Simulation summary

When Pb4Rh6O19 in I23, #197 is calculated with r2SCAN meta-GGA, the cell volume V (Z = 2) is 745.9 Å³ and the volume per atom is 12.86 Å³. We ran r2SCAN meta-GGA on CaAl2SiO6 in C2, #5 and found that its unit-cell volume (Z = 4) is 420.8 Å³ and its volume per atom is 10.52 Å³. We ran DFT (PBEsol) on Al3SbAs2 in I-4m2, #119 and found that its unit cell volume (12 atoms) is 299.4 Å³. When wurtzite aluminum monophosphide in P6_3mc, #186 is calculated with DFT (PBEsol), the unit cell volume (Z = 2) is 81.87 Å³. When IrNi2Si6 in I4/mmm, #139 is calculated with SevenNet-l3i5 (machine-learned potential), the unit cell volume is 254.2 Å³ and the number of atoms in the cell is 18. When SiGa in I-4m2 is calculated with SCAN, the cell volume is 66.98 Å³ and the number of atoms in the cell is 4. When Mg2GaSbN4 in Pmn21 is calculated with r2SCAN meta-GGA, the unit cell volume (Z = 2) is 205.3 Å³. When ReSi in P-6m2 is calculated with r2SCAN meta-GGA, the cell volume V (2 atoms) is 28.40 Å³ and the volume per atom is 14.20 Å³. We ran DFT-LDA on coloradoite (mercury(II) telluride) and found that its volume of the unit cell is 265.8 Å³ and its number of atoms in the cell is 8. We ran r2SCAN+rVV10 on Th3MgBi5 in P6_3/mcm, #193 and found that its unit cell volume (18 atoms) is 528.1 Å³. We ran MEAM (force field) on MnCo7 in P4/mmm, #123 and found that its unit cell volume is 88.92 Å³, its number of atoms in the cell is 8 and its volume per atom is 11.12 Å³. When BaP in Pbca, #61 is calculated with r2SCAN+rVV10, the unit cell volume is 517.8 Å³ and the number of atoms in the cell is 16. When NbTaW2 in P4/mmm is calculated with DFT (PBEsol), the volume of the unit cell (4 atoms) is 65.99 Å³. When TiSnSb in Fddd, #70 is calculated with r2SCAN meta-GGA, the unit cell volume (48 atoms) is 1047 Å³. We ran r2SCAN meta-GGA on TaCrMn in Imma and found that its unit cell volume (12 atoms) is 164.2 Å³ and its volume per atom is 13.68 Å³. When Nb5Te4 in I4/m, #87 is calculated with r2SCAN meta-GGA, the conventional cell volume (18 atoms) is 399.7 Å³. We ran HSE06 hybrid DFT on MnAl4As4Se in R3m, #160 and found that its volume of the conventional unit cell (hexagonal axes, 30 atoms) is 703.2 Å³. We ran SevenNet-l3i5 (machine-learned potential) on Ni9AuBi2 in P4/mmm, #123 and found that its volume of the unit cell is 162.3 Å³, its number of atoms in the cell is 12 and its volume per atom is 13.52 Å³. We ran r2SCAN+rVV10 on In3Se4S in P3m1, #156 and found that its unit-cell volume (Z = 1) is 206.8 Å³ and its volume per atom is 25.85 Å³. We ran DFT (PBEsol) on In4AlP4As in R3m, #160 and found that its unit cell volume (hexagonal axes, 30 atoms) is 746.1 Å³. When In2GaAlAs4 in P3m1, #156 is calculated with GFN1-xTB (tight binding), the volume of the conventional unit cell is 197.8 Å³, the number of atoms in the cell is 8 and the volume per atom is 24.72 Å³. When In2Al5GaP6Sb2 in Cm, #8 is calculated with r2SCAN meta-GGA, the volume of the unit cell is 763.0 Å³, the number of atoms in the cell is 32 and the volume per atom is 23.85 Å³. We ran HSE06 hybrid DFT on MgTi2Ta2O10 in P42/mnm and found that its unit cell volume (Z = 2) is 327.9 Å³. When NbRh5 in Cmmm is calculated with r2SCAN meta-GGA, the cell volume (Z = 2) is 171.1 Å³.